DFT results

V2CoPt2 in C2/m, No. 12 / r2SCAN meta-GGA / calculated electronic band gap 0.00 eV
Pd2CuAu in P4/mmm / HSE06 hybrid DFT (remark: doubtful: it relaxed to a cell whose proportions differ from the given one's by over 8%) / calculated electronic band gap 0.00 eV
Eu(SeO3)Br in Pnma / HSE06 hybrid DFT / calculated electronic band gap 2.26 eV
La2EuB10O19 in C2, No. 5 / HSE06 hybrid DFT / calculated electronic band gap 2.97 eV
FeCo3Pd in P1, No. 1, ordered variant in P1 / HSE06 hybrid DFT / calculated electronic band gap 0.00 eV
Y4MgS5 in I4/m / HSE06 hybrid DFT / calculated electronic band gap 0.00 eV
Ca3Co2Si4O14 in C2/c, No. 15 / HSE06 hybrid DFT / calculated electronic band gap 2.86 eV
ZnBeWMoN4 in R3m, No. 160 / HSE06 hybrid DFT / calculated electronic band gap 1.01 eV
PdNi3Au3In3 in P3m1 / AM05 / calculated electronic band gap 0.00 eV
KH3F4 in R-3c, No. 167 / HSE06 hybrid DFT / calculated electronic band gap 9.99 eV
Rb2BeCl4 in P21/m, No. 11 / r2SCAN+rVV10 / calculated electronic band gap 6.11 eV
chalcopyrite CuAlSe2 in I-42d / HSE06 hybrid DFT / calculated electronic band gap 2.33 eV [observed: band gap = 2.67 eV (chalcopyrite)]